Computed values

Within r2SCAN+rVV10, C2/c LuNbO4(010) on Pnma LaBO3(101) is found to have a work of separation W$_{sep}$ of 1.19 J/m², a closest atomic contact across the interface of 2.23 Å and an interfacial dipole of 2.10 eV.
P63mc BeO(10-10) on C2/c BiVO4(11-1) was studied in r2SCAN+rVV10, where its work of separation W$_{sep}$ equals 0.617 J/m², its closest atomic contact across the interface equals 1.68 Å and its interfacial dipole equals 0.895 eV.